Simulation summary

RbBiS2 (space group R-3m, rhombohedral) was studied in GGA-PBEsol, where its elastic stiffness constant C33 equals 69.28 GPa, its elastic stiffness constant C44 equals 26.84 GPa, its Poisson's ratio (Voigt–Reuss–Hill average) equals 0.261, its isotropic aggregate VP equals 3.715 km/s, its polycrystalline shear wave velocity equals 2.112 km/s and its elastic-constant Debye temperature TD equals 230.1 K.